monoclinic ordered Sb₂Te₁.₅Se₁.₅ in Cm
functional: r2SCAN+SOC
remark: The undoped crystal's own electrons and holes change the coefficient by 10 μV/K or more up to 10¹⁸ per cm³ at 300 K, up to 10¹⁹ at 600 K and up to 10²⁰ at 900 K, and the second set's often at heavier doping and lower temperature too. Those values hang on the gap, and on giving electrons and holes the same relaxation time. r2SCAN usually makes a gap too narrow. HSE06 gives these bands a gap of 0.06 eV
undoped conductivity over relaxation time (300 K): 0.29 ×10¹⁸ per Ω m s
undoped conductivity over relaxation time (600 K): 1.0 ×10¹⁸ per Ω m s
undoped conductivity over relaxation time (900 K): 2.6 ×10¹⁸ per Ω m s

tetragonal Sc₂MgP₂ in P4/mbm
functional: r2SCAN
mean Bader basin volume (Sc): 11.3 Å³
mean Bader basin volume (Mg): 8.0 Å³
mean Bader basin volume (P): 27.5 Å³

triclinic Tl₂GaTiCl₆ in P-1
functional: r2SCAN+U+rVV10 shifted to the HSE06 gap
computed onset above band gap: 0.28 eV
onset of direct absorption at 10 per μm: 3.90 eV
direct absorption at 589 nm: 0.00 per μm
efficiency of an ideal solar cell 0.5 μm thick by direct absorption: 4.9 %

monoclinic CuBS₂ in P2₁
functional: r2SCAN
elastic constant (C11): 99.8 GPa
elastic constant (C12): 54.9 GPa
elastic constant (C13): 43.2 GPa
elastic constant (C22): 87.6 GPa
elastic constant (C23): 32.6 GPa
elastic constant (C33): 161 GPa

orthorhombic TlZnAlF₆ in Imma
functional: r2SCAN shifted to the HSE06 gap
refractive index at long wavelengths: 1.55
electronic permittivity: 2.41
refractive index at 589 nm: 1.57
birefringence at long wavelengths: 0.009
birefringence at 589 nm: 0.010
Abbe number: 57

cubic AgSn₂ in Fm-3m, (111) in-plane biaxial strain of +1.6%
functional: HSEsol
remark: without LO-TO splitting
highest zone-center phonon: 130 cm-1

monoclinic Pd₃PtSi₄ in Pm
functional: r2SCAN
volume: 15 Å³/atom

tetragonal BaMg₂PtAg in I4mm
functional: r2SCAN
computed band gap: 0.0 eV

SrAu2SiSe4 in I222
functional: r2SCAN+rVV10
electron mass (along a): 0.21 m_e
electron mass (along c): 0.29 m_e
electron mass (along b): 0.31 m_e

Nb4RuRh3Ge4 in P-43m
functional: r2SCAN
mean energy of a set of vacancies: 2.27 eV

monoclinic Nb₂NiSe₄S₂ in C2/m
functional: r2SCAN+rVV10
mean Bader charge (Ni): 0.41 e
mean Bader charge (Nb): 1.74 e
mean Bader charge (Se): -0.60 e
mean Bader charge (S): -0.75 e

tetragonal Y₂Ge₂Bi in P4/mbm
functional: r2SCAN
field gradient Vzz (Bi): -59.8 ×10²¹ V/m²
field gradient's asymmetry (Bi): 0.00
quadrupole coupling size (Bi): 610 MHz
highest NQR line (Bi): 102 MHz

orthorhombic Cs₂Zn₃S₄ in Ibam
functional: r2SCAN+rVV10
mean Bader charge (Cs): 0.81 e
mean Bader charge (Zn): 0.92 e
mean Bader charge (S): -1.10 e

hexagonal La₂Pt₃Zn₆ in P-62m
functional: r2SCAN
states at the Fermi level per eV per atom of its element (La 5d): 0.67
states at the Fermi level per eV per atom of its element (La 4f): 0.11
states at the Fermi level per eV per atom of its element (Pt 5d): 0.16
states at the Fermi level per eV per atom of its element (Zn 3d): 0.007

Hg3HfSe2Cl6 in P21/c
functional: r2SCAN+rVV10 shifted to the HSE06 gap
refractive index at long wavelengths: 2.18
electronic permittivity: 4.77
refractive index at 589 nm: 2.28
birefringence at long wavelengths: 0.112
birefringence at 589 nm: 0.133
Abbe number: 17

trigonal ordered W₀.₇₅Mo₀.₂₅SeS in P3m1
functional: r2SCAN
refractive indices for light polarised (across c): 3.788
refractive indices for light polarised (along c): 2.442

(11-20)-oriented trigonal Ir₂BiO₆ surface in P-31m, 5.3 Å thick film
functional: HSE06
remark: not the ground state
magnetic moment: 0.1 μB/atom

BeCr2N3 in Cmc21
functional: PBEsol
density: 4.98 g/cm³
energy above competing phases: 219 meV/atom
states at Fermi level: 0.48 per eV per atom

hexagonal SrPd₂In in P6₃/mmc, -1% axial strain in the [11-20] direction
functional: r2SCAN
lattice constant a: 4.627 Å
lattice constant c: 10.30 Å
density: 7.284 g/cm³
mean distance to the nearest neighbour: 2.809 Å
shortest distance from Sr to its first shell of neighbours: 3.113 Å
longest distance from Sr to its first shell of neighbours: 3.721 Å

amorphous B0.5Si0.5O0.39N0.91 on InGaAs2
functional: dielectric-dependent PBE0
remark: a learned potential made the glass; this method failed its lab check
computed insulator gap: 6.220 eV

tetragonal CoPt₅Fe₂ in I4/mmm
functional: PBEsol
remark: without LO-TO splitting
highest zone-center phonon: 237 cm-1

TaNS in R-3m
functional: r2SCAN+rVV10
shear modulus: 33.2 GPa
Young's modulus: 85.5 GPa
Poisson ratio: 0.29
density: 8.11 g/cm³
hydrostatic bulk modulus: 48.7 GPa
universal anisotropy index: 7.0

rhombohedral germanium triphosphide in R-3m
functional: r2SCAN+rVV10
formation energy: 0.0 eV/atom

orthorhombic strontium hexafluorozirconate in Cmme, Cr incorporated on the Zr sublattice (Cr_{Zr})
functional: r2SCAN with HSE06 band edges
emission width at 300 K (electron capture at charge 0): 0.92 eV

Rb2Y2NpO6 in C2/m
functional: r2SCAN
volume: 19 Å³/atom

double perovskite Ba₂MgTeO₆
functional: r2SCAN
elastic constant (C11): 199 GPa
elastic constant (C12): 89.4 GPa
elastic constant (C44): 102 GPa

(100)-oriented orthorhombic CaNiGa₂ surface in Cmcm, CaNiGa₂ termination above CaNiGa₂
functional: r2SCAN
outer atoms move out from slab middle (Ca): -0.02 Å
outer atoms move out from slab middle (Ni): -0.14 Å
outer atoms move out from slab middle (Ga): 0.04 Å

kullerudite (nickel diselenide), (100) slab, 12.1 Å thick film
functional: PBEsol
work function: 5.1 eV

C6H2BrF3 in Pc
functional: r2SCAN+rVV10
hole mass (at 23° from [101]): 3.4 m_e
hole mass (along b): 4.7 m_e

Ag2HgGeSeS3 in Pc, (010) surface
functional: r2SCAN
surface energy: 0.2 J/m2

orthorhombic Y₂PtIn₃ in Pmm2
functional: r2SCAN
interband ε2 (0.5 eV): 48
interband ε2 (0.75 eV): 31
interband ε2 (1 eV): 23
interband ε2 (1.25 eV): 22
interband ε2 (1.5 eV): 25
interband ε2 (2 eV): 21

orthorhombic Sr₂ZnAl₂ in Immm
functional: r2SCAN
colour CIELAB (L*): 82
colour CIELAB (a*): -1
colour CIELAB (b*): 3
colour CIELAB (C*): 3